Computed values

At the r²SCAN level, lithium tetrahydridoborate phase III shows a field gradient Vzz (Li) of -0.027 ×10²¹ V/m², a field gradient's asymmetry (Li) of 0.05, a quadrupole coupling size (Li) of 0.026 MHz, a highest NQR line (Li) of 0.013 MHz, a field gradient Vzz (B) of 0.20 ×10²¹ V/m² and a field gradient's asymmetry (B) of 0.94. At the r2SCAN+U level, cubic Ga4Mn3LaO12 (Im-3) shows a field gradient Vzz (La) of 0.00 ×10²¹ V/m², a field gradient Vzz (Mn) of 9.37 ×10²¹ V/m², a field gradient's asymmetry (Mn) of 0.27, a quadrupole coupling size (Mn) of 74.7 MHz, a highest NQR line (Mn) of 22.1 MHz and a field gradient Vzz (Ga) of 0.14 ×10²¹ V/m². At the r2SCAN+rVV10 level, TaTeSe (P21/m) shows a field gradient Vzz (Se) of -2.74 ×10²¹ V/m² and a field gradient's asymmetry (Se) of 0.83. According to r2SCAN+rVV10, Rb2BaPb2S4 (C2/m) has a field gradient Vzz (Rb) of -3.62 ×10²¹ V/m², a field gradient's asymmetry (Rb) of 0.02, a quadrupole coupling size (Rb) of 11.7 MHz, a highest NQR line (Rb) of 5.85 MHz, a field gradient Vzz (Ba) of -7.13 ×10²¹ V/m² and a field gradient's asymmetry (Ba) of 0.17. According to r2SCAN+rVV10, triclinic MnRb2Se2S (P-1) has a field gradient Vzz (Mn) of -2.01 ×10²¹ V/m², a field gradient's asymmetry (Mn) of 0.28, a quadrupole coupling size (Mn) of 16.0 MHz, a highest NQR line (Mn) of 4.74 MHz, a field gradient Vzz (S) of -5.24 ×10²¹ V/m² and a field gradient's asymmetry (S) of 0.38. According to r²SCAN, monoclinic PdSr4Ba (C2/c) has a field gradient Vzz (Ba) of -1.10 ×10²¹ V/m², a field gradient's asymmetry (Ba) of 0.00, a quadrupole coupling size (Ba) of 6.29 MHz, a highest NQR line (Ba) of 3.14 MHz, a field gradient Vzz (Pd) of -1.52 ×10²¹ V/m² and a field gradient's asymmetry (Pd) of 0.61. At the r²SCAN level, monoclinic YAgRb2F6 (P2_1/c) shows a field gradient Vzz (Y) of 0.64 ×10²¹ V/m² and a field gradient's asymmetry (Y) of 0.34. According to r²SCAN, Sc5Ge3S (P63/mcm) has a field gradient Vzz (Ge) of 8.32 ×10²¹ V/m², a field gradient's asymmetry (Ge) of 0.04, a quadrupole coupling size (Ge) of 39.4 MHz, a highest NQR line (Ge) of 6.57 MHz, a field gradient Vzz (S) of -1.86 ×10²¹ V/m² and a field gradient's asymmetry (S) of 0.00.